Computed values

Compound & Space group & Case & Functional & Remark & Result \\
\hline
tetragonal GeIn$_2$Te$_4$ & I$\bar{4}$2m, No. 121 & - & r2SCAN+SOC & The undoped crystal's own electrons and holes change the coefficient by 10 μV/K or more up to 10¹⁹ per cm³ at 300 K, up to 10²⁰ at 600 K and up to 10²⁰ at 900 K, and the second set's often at heavier doping and lower temperature too. Those values, of which some even have their sign reversed, hang on the gap, and on giving electrons and holes the same relaxation time. r2SCAN usually makes a gap too narrow. HSE06 gives these bands a gap of 0.29 eV & undoped Seebeck coefficient at 300 K -35 μV K⁻¹; undoped Seebeck coefficient at 600 K -37 μV K⁻¹; undoped Seebeck coefficient at 900 K -37 μV K⁻¹ \\
monoclinic Br$_3$OPa & C2/m, No. 12 & T = 300 K & r2SCAN+rVV10 & - & lattice thermal conductivity along the a axis 0.31 W/m·K; lattice thermal conductivity κ$_l$ in the b direction 3.0 W/m·K; κ$_{lat}$ (c axis) 0.32 W/m·K \\
VRuIr2 & Ama2 & - & r2SCAN & - & V 3d PDOS at E$_F$ (states/eV/V atom) 0.69; Ru 4d PDOS at E$_F$ (states/eV/Ru atom) 0.98; Ir 5d PDOS at E$_F$ (states/eV/Ir atom) 0.49 \\
Zn4Ag4Ge & I4/mmm & - & MACE-MPA-0 (machine-learned potential) & - & min. optical phonon freq. at Γ (imag. as negative) 42.88 cm^-1 \\